First-principles data

| formula | space group | theory | result |
|---|---|---|---|
| Fe9Ga | P4/m | r²SCAN | unit cell volume (10 atoms) 118.7 Å³ |
| yttrium telluride (Y5Te3) | Pnma, #62 | r²SCAN | unit-cell volume 889.3 Å³; number of formula units Z 4 |